1. thallium arsenic selenide in R3m, #160: optB88-vdW compression modulus 22 GPa
2. ScSeS in P-1, #2: r2SCAN compression modulus 57 GPa
3. BeCd3Te4 in Cm, #8: PET-OMAD-S (machine-learned potential) compression modulus 43 GPa
4. SrAuZn3 in I4mm, #107: PBEsol compression modulus 66 GPa
5. Ir2TiAl in P4/mmm, #123: r2SCAN compression modulus 248 GPa
6. Y2VPt3Ge4 in P-4m2: r2SCAN compression modulus 137 GPa
7. InAsS4 in I-4, #82: PBEsol compression modulus 18 GPa
8. FeGaN2 in P3m1: r2SCAN compression modulus 185 GPa